Computed values

Within r2SCAN+rVV10 shifted to the HSE06 gap, Fr2Mg2Po3 (C2/m, No. 12) is found to have a calculated onset above band gap of 0.71 eV, an onset of direct absorption at 10 per μm of 3.03 eV, a direct absorption at 589 nm of 1.3 per μm and an efficiency of an ideal solar cell 0.5 μm thick by direct absorption of 19.6 %.